formula  space group  system  functional  average volume per atom [Å3/atom]
monoclinic Hf3Zr2N4  C2/m  biaxially strained by -1.2% in the (001) plane  MACE-MPA-0 (machine-learned potential)  13.0
trigonal Ge2Bi2S5  P-3m1  P-3m1-type order, 29% pairs of dissimilar atoms  r2SCAN+rVV10  23.2
monoclinic MgHfZrIn  P2/m  -  HSE  21.6
tetragonal Co4Ni4As3P  I4mm  -  vdW-DF2  13.4
rhombohedral Hf2Mn3Ga  R-3m  biaxially strained by -0.5% in the (0001) plane  GGA-PBEsol  14.0
rhombohedral MgCd4S4Te  R3m  +2.4% [0001] uniaxial strain  HSE  26.9
tetragonal Ba2Pb4HfO8  I4/mmm  at 6 GPa  SevenNet-l3i5 (machine-learned potential)  18.3
monoclinic ZrGeO3  C2/c  -  r²SCAN  14.2
Li2BaIrCl8  P-1  -  r2SCAN+rVV10  24.0
CrOF  Cmcm  -  r2SCAN+U+rVV10  12.6
cubic Ra2ScIrO6  Fm-3m  -  r²SCAN  14.0
orthorhombic GaAlAsSb  Pmc21  -  PET-OMat-S (machine-learned potential)  26.8